At the LDA level, BeCN<sub>2</sub> [I-42d] shows a unit cell volume (Z = 8) of 286.7 Å³ and a volume per atom of 8.958 Å³. At the rigid-ion Morse (force field) level, CaZn<sub>2</sub>O<sub>3</sub> [P3m1] shows a cell volume (Z = 2) of 165.0 Å³. According to GGA-PBE, rock-salt LiBr [Fm-3m] has a cell volume V (8 atoms) of 168.7 Å³. At the GGA-PBEsol level, PbFCl-type terbium oxychloride shows a unit cell volume of 99.27 Å³ and a number of formula units Z of 2. At the HISS level, BaAgBiSeS2 [Pm] shows a cell volume of 327.9 Å³, a number of atoms in the cell of 12 and a volume per atom of 27.32 Å³. According to r2SCAN0, BaBe2(PO4)2 [P-3m1] has a volume of the conventional unit cell (Z = 1) of 162.4 Å³. According to r²SCAN, Nb<sub>2</sub>Co<sub>3</sub>Ru<sub>3</sub> [Pmmm] has a unit-cell volume of 108.1 Å³, a number of atoms in the cell of 8 and a volume per atom of 13.51 Å³. According to PET-OMat-S (machine-learned potential), GaB<sub>3</sub>N<sub>2</sub>As<sub>2</sub> [R3m] has a volume of the conventional unit cell (hexagonal axes) of 276.9 Å³, a number of formula units Z of 3 and a volume per atom of 11.54 Å³. At the r²SCAN level, Mg<sub>4</sub>NiGe [Cmce] shows a volume of the unit cell (144 atoms) of 2799 Å³. At the GGA-PBEsol level, GaNbC<sub>2</sub> [P6<sub>3</sub>mc] shows a volume of the conventional unit cell of 106.4 Å³ and a number of atoms in the cell of 8. At the GGA-PBEsol level, Mg<sub>4</sub>SSe<sub>3</sub> [Amm2] shows a cell volume of 403.2 Å³ and a number of formula units Z of 2. At the r²SCAN level, V<sub>3</sub>Rh<sub>4</sub>Pd [Pmma] shows a unit cell volume of 217.9 Å³ and a number of formula units Z of 2. At the LDA level, TaWMoAl [F-43m] shows a cell volume of 247.3 Å³, a number of atoms in the cell of 16 and a volume per atom of 15.46 Å³. At the r²SCAN level, La5NiSnAs [Fmmm] shows a conventional cell volume (64 atoms) of 1916 Å³ and a volume per atom of 29.93 Å³. At the GGA-PBE level, sodium monophosphide [P4/mmm] shows a unit-cell volume of 35.49 Å³ and a number of formula units Z of 1. According to HSE, Nb<sub>4</sub>Al<sub>3</sub>Mo<sub>2</sub> [P-3m1] has a unit cell volume of 148.0 Å³, a number of formula units Z of 1 and a volume per atom of 16.45 Å³. According to PET-OMat-S (machine-learned potential), beta′-AgCd has a volume of the conventional unit cell (2 atoms) of 39.05 Å³. According to r²SCAN, SrRh5P3 [Cmcm] has a cell volume (36 atoms) of 573.8 Å³. According to r2SCAN+D4, ThNAt [P4/nmm] has a unit cell volume (Z = 2) of 166.9 Å³. At the GGA-PBE level, ZrCoGa [Pnma] shows a volume of the conventional unit cell of 188.5 Å³ and a number of formula units Z of 4. According to SevenNet-l3i5+D3(BJ) (machine-learned potential), β-Si3N4 [P63/m] has a cell volume V (Z = 2) of 146.1 Å³ and a volume per atom of 10.43 Å³. According to r²SCAN, Zn3Cd2S3Se2 [Immm] has a unit cell volume (20 atoms) of 379.2 Å³. According to GFN1-xTB (tight binding), Ga<sub>2</sub>Al<sub>3</sub>NAs<sub>4</sub> [I-4m2] has a cell volume (Z = 2) of 398.2 Å³. According to r²SCAN, MgZnO<sub>2</sub> [P4/nmm] has a cell volume (8 atoms) of 76.21 Å³.